Simulation summary

Formula  Space group  Theory  Result
Sc8TeSe3  I4mm  r2SCAN meta-GGA  cell volume V 557.5 Å³; number of formula units Z 2
Ti2CrIr2CuGa2  Fmm2  MACE-MPA-0 (machine-learned potential)  cell volume V (64 atoms) 899.4 Å³; volume per atom 14.05 Å³